First-principles data

Crystal & Space group & Case & experiment & Functional & Remark & Result \\
\hline
BaCa$_2$LaCo & P4/mmm, tetragonal & - & - & DFT-r2SCAN & - & field gradient Vzz (Ba) 0.14 ×10²¹ V/m²; field gradient's asymmetry (Ba) 0.00; quadrupole coupling size (Ba) 0.785 MHz; highest NQR line (Ba) 0.392 MHz; field gradient Vzz (Ca) -5.00 ×10²¹ V/m²; field gradient's asymmetry (Ca) 0.14 \\
C$_6$H$_4$CoN$_4$O$_2$ & P2$_1$2$_1$2$_1$, orthorhombic & - & - & r2SCAN+rVV10 & - & field gradient Vzz (Co) -8.37 ×10²¹ V/m²; field gradient's asymmetry (Co) 0.11; quadrupole coupling size (Co) 85.0 MHz; highest NQR line (Co) 18.2 MHz \\
SrSnS2 & Pmc21 & - & - & rVV10 & - & electron effective mass 0.13 electron masses \\
LaMn2AmO6 & Pmc21 & - & - & r2SCAN+U & - & energy above hull 13 meV/atom; density 8.02 g/cm³; formation energy with spin-orbit coupling -2.873 eV/atom \\
YTiAs$_2$ & R-3m, rhombohedral & - & - & DFT-r2SCAN & - & plasma frequency 2.52 eV; rms Fermi velocity 3.71 ×10⁵ m/s; resistivity times mean free path 29.8 ×10⁻¹⁶ Ω m²; lowest plasma frequency 2.39 eV; highest plasma frequency 2.58 eV; resistivity times mean free path along best axis 28.3 ×10⁻¹⁶ Ω m² \\
Sr6ZrO8 & Fm-3m & interstitial H, in the growth that favours it most & - & r2SCAN with HSE06 band edges & - & formation energy with Fermi level at valence band top (charge +1) -2.04 eV; formation energy with Fermi level at valence band top (charge -1) 5.36 eV \\
Nb$_4$Pt$_5$Ge$_5$ & P1, triclinic & neutral $\mathrm{v_{Ge}}$ center (4-fold site), 28-atom cell, from the pure elements & - & DFT-HSE06 & doubtful: it includes the strain energy of another functional's geometry & formation energy 4.62 eV \\
Al$_2$CN & P-4m2, tetragonal & - & - & DFT-r2SCAN & - & plasma frequency along a 6.33 eV; plasma frequency along b 6.33 eV; plasma frequency along c 0.46 eV \\
C$_{15}$H$_{16}$Cl$_4$S$_2$Sn & C2/c, monoclinic & - & - & r2SCAN+rVV10 & - & electron mass (at 30° from [101]) 0.69 m_e; electron mass (at 13° from [10−1]) 1.3 m_e; electron mass (along b) 5.0 m_e \\
Zr$_2$Pd$_2$Ga$_3$ & C2/m, monoclinic & - & - & DFT-r2SCAN & - & interband ε2 (0.5 eV) 45; interband ε2 (0.75 eV) 36; interband ε2 (1 eV) 34; interband ε2 (1.25 eV) 32; interband ε2 (1.5 eV) 31; interband ε2 (2 eV) 26 \\
La$_2$W$_3$Si$_4$ & P2$_1$/c, monoclinic & - & - & DFT-r2SCAN & - & permittivity at 633 nm (ε1) 5.9; permittivity at 633 nm (ε2) 19 \\
Cs$_3$Eu$_2$Cl$_9$ & P-3m1, trigonal & - & - & r2SCAN+rVV10 & - & density 3.73 g/cm³; energy above competing phases 33 meV/atom; cohesive energy 3.73 eV/atom \\
ordered Hf$_{0.8}$Ti$_{0.2}$N (110) surface & I4/m, tetragonal & 10.0 Å film & - & DFT-PBEsol & - & density of states within about 0.2 eV of the Fermi level 0.411 states/eV per atom \\
Hf$_2$Ni$_3$AgAl$_2$ & P3m1, trigonal & - & - & DFT-r2SCAN & - & colour CIELAB (L*) 72; colour CIELAB (a*) -2; colour CIELAB (b*) -4; colour CIELAB (C*) 4 \\
V$_5$Mn$_4$Rh & P4/mmm, tetragonal & - & - & DFT-r2SCAN & - & resistivity times mean free path along worst axis 14.4 ×10⁻¹⁶ Ω m²; spin polarisation of current -68 % \\
6H-ZnSe & P6$_3$mc, hexagonal & - & ZnSe (sphalerite, F-43m): band gap = 2.58 eV (at Γ) & GW (G0W0 from r2SCAN) & - & theoretical least direct gap 2.70 eV; quasiparticle weight at valence top 0.78; quasiparticle weight at conduction bottom 0.81; theoretical band gap with spin-orbit coupling 2.58 eV; theoretical least direct gap with spin-orbit coupling 2.58 eV \\